Simulation summary

1. TiSi₂O₆ in #5: PBE unit cell volume 276.6 Å³, number of formula units Z 2
2. TiB₃N₄ in #6: GFN1-xTB (tight binding) unit cell volume (Z = 1) 57.65 Å³
3. vacancy-ordered double perovskite Cs2WCl6 in Fm-3m: MACE-MPA-0 (machine-learned potential) unit cell volume 1217 Å³, number of formula units Z 4
4. Zn₂F₃I in #8: rVV10 unit cell volume (Z = 2) 261.6 Å³, volume per atom 21.80 Å³
5. LaMn2Ga2 in I4/mmm: r2SCAN (remark: not the ground state) unit cell volume 206.0 Å³, number of formula units Z 2
6. hexagonal FeTe in P63/mmc: LDA (remark: doubtful) unit cell volume 70.92 Å³, number of formula units Z 2
7. AcAlF6 in P42/mcm: r2SCAN+rVV10 unit cell volume (16 atoms) 212.0 Å³
8. Ta-Pt-Al compound Ta₆PtAl in #200: r2SCAN unit cell volume (8 atoms) 138.5 Å³, volume per atom 17.31 Å³